First-principles data

| Compound | Space group | Case | Functional | Remark | Result |
|---|---|---|---|---|---|
| pyrochlore lutetium stannate | - | temperature: 300 | HSE06 | - | κ_L along c at 300 K (HSE06, phonon BTE) 2.34 W/(m K) |
| ZnInAsTe | R3m | - | r2SCAN+rVV10 and r2SCAN | - | mean optical dielectric constant 10.18 |
| Tl₆TeO₆ | R-3 | - | HSE06 | - | calculated band gap 2.5 eV |
| V-Pd compound V₃Pd₂ | I4/mmm | - | r2SCAN | - | intrinsic resistivity at 300 K 22 uOhm cm |
| La6Ru3Bi | P21/m | - | r2SCAN | - | ΔH_f -0.5 eV/atom |
| Ni₈RuS₈ (nickel ruthenium sulfide) | Fm-3m | - | r2SCAN | - | nickel 3d occupation number per atom 8.8; band center ε_3d − E_F of occupied Ni states -2.59 eV; ruthenium 4d occupation number per atom 7.0; band center ε_4d − E_F of occupied Ru states -3.10 eV; sulfur 3p occupation number per atom 4.5; band center ε_3p − E_F of occupied S states -5.48 eV |
| Ba2Sr7Ca3 | P2/m | - | r2SCAN | - | Ba 5d contribution to N(E_F) in states per eV per Ba atom 0.69; Sr 4d contribution to N(E_F) in states per eV per Sr atom 0.50; Ca 3d contribution to N(E_F) in states per eV per Ca atom 0.37 |
| Li₅ReO₆ (lithium rhenium oxide) | C2/m | Li self-interstitial (Liᵢ) | r2SCAN with HSE06 band edges | further charges may be stable | ZPL position for hole capture by a center of charge 0 2.75 eV; lattice reorganization energy λ (h⁺ capture, initial q = 0) 0.85 eV; ⟨ħω⟩ (h⁺ capture, initial q = 0) 86 meV; HR factor S, lower limit (h⁺ capture, charge state 0) 10.0; classical activation barrier to radiationless hole capture at a centre of charge 0 1.06 eV; emission maximum assuming radiative hole capture by a center of charge 0 1.90 eV |
| Ti₃SbO₂ | P-3m1 | at 12 GPa | PBEsol | - | electronic DOS in a window of about ±0.2 eV centered on the Fermi energy 0.773 states/eV per atom |
| HoGa2 | P6/mmm | - | r2SCAN | - | 11 component of the elastic stiffness tensor in Voigt notation 201 GPa; 12 component of the elastic stiffness tensor in Voigt notation 64.7 GPa; 13 component of the elastic stiffness tensor in Voigt notation 33.1 GPa; 33 component of the elastic stiffness tensor in Voigt notation 127 GPa; 44 component of the elastic stiffness tensor in Voigt notation 59.2 GPa |
| In₀.₂₅Ga₀.₇₅As₀.₁₈₇₅Sb₀.₈₁₂₅/Al₀.₉₃₇₅Ga₀.₀₆₂₅Sb interface, strained to GaSb (001) | - | - | HSE06 + SOC | - | ΔE_c (second layer relative to the first layer) 0.732 eV; ΔE_v (first layer relative to the second layer) 0.356 eV; calculated bandgap of the first layer 0.335 eV; calculated bandgap of the second layer 1.42 eV |
| Fe-Ni-Zn compound FeNi₅Zn₂ | I4/mmm | - | r2SCAN | - | maximum sphere-projected spin moment 3.15 Bohr magnetons |
| Ti-Re-Au compound Ti₃ReAu₂ | P4/mmm | - | PBEsol | - | lowest optical phonon frequency at Γ (imaginary shown as negative) 63.94 cm^-1 |
| KZr(HPO₄)(PO₄) | P2/c | - | r2SCAN | - | potassium 3p occupation number per atom 6.0; centre of gravity of the occupied K 3p states with respect to the top of the valence band -10.91 eV; zirconium 4d occupation number per atom 1.7; centre of gravity of the occupied Zr 4d states with respect to the top of the valence band -3.95 eV; hydrogen 1s occupation number per atom 0.4; centre of gravity of the occupied H 1s states with respect to the top of the valence band -7.45 eV |
| Ce2ThSi6 | P6/mmm | - | r2SCAN | - | unscreened plasma frequency 3.24 eV; root mean square (RMS) electron velocity on the Fermi surface 3.65 ×10⁵ m/s; ρλ 19.1 ×10⁻¹⁶ Ω m²; minimum plasma frequency 2.51 eV; ω_p,max 3.54 eV; best-axis ρλ 16.3 ×10⁻¹⁶ Ω m² |
| Rb₂(H₃PO₄)(SeO₄) | Pc | - | r2SCAN | - | effective mass of holes at an angle of 12° to [101] 6.0 m_e; effective mass of holes at an angle of 7° to [10−1] 11 m_e |